Calculated properties

- LiC in Immm: CHGNet 0.3.0 (machine-learned potential) unit cell volume (Z = 4) 100.5 Å³
- CdGeP2 chalcopyrite: vdW-DF-C09 unit cell volume (Z = 4) 363.6 Å³, volume per atom 22.72 Å³
- Zn2TeS in P-4m2: PET-MAD-S 1.6+D3(BJ) (machine-learned potential) unit cell volume (4 atoms) 93.65 Å³, volume per atom 23.41 Å³
- ZrRh5 in Cmmm: r2SCAN meta-GGA unit cell volume (Z = 2) 177.6 Å³, volume per atom 14.80 Å³
- PbAuF3 in Pnma: r2SCAN meta-GGA unit cell volume 349.6 Å³, number of formula units Z 4
- B2 NiAl in Pm-3m: DFT (PBEsol) unit cell volume (Z = 1) 23.44 Å³
- Y(OH)Se in P6_3mc: r2SCAN+D4 unit cell volume 128.2 Å³, number of formula units Z 2, volume per atom 16.02 Å³
- Zr3Ru2NbN6 in P3m1: DFT (PBEsol) unit cell volume 128.1 Å³, number of formula units Z 1
- In3GaBP2As3 in C2: DFT (PBEsol) (remark: doubtful: it relaxed to a cell whose proportions differ from the given one's by over 8%) unit cell volume 902.8 Å³, number of atoms in the cell 40, volume per atom 22.57 Å³
- Cs4N6BrCl in Cmmm: DFT (PBEsol) unit cell volume 624.3 Å³, number of formula units Z 2
- Ce2H4Se in R-3m: r2SCAN meta-GGA unit cell volume (hexagonal axes) 309.3 Å³, number of atoms in the cell 21
- Pb6S5Se in P-6m2: PET-MAD-S 1.6 (machine-learned potential) unit cell volume 396.5 Å³, number of atoms in the cell 12
- NiAgCu2 in P2/m: PET-OMat-S (machine-learned potential) unit cell volume 52.10 Å³, number of formula units Z 1
- HgZn4S3Se2 in Imm2: r2SCAN+SOC unit cell volume 438.5 Å³, number of atoms in the cell 20
- Zr8MgAl in P4/m: r2SCAN meta-GGA unit cell volume 223.1 Å³, number of formula units Z 1
- MnCoNiSn in P4/nmm: r2SCAN meta-GGA unit cell volume (8 atoms) 108.3 Å³, volume per atom 13.54 Å³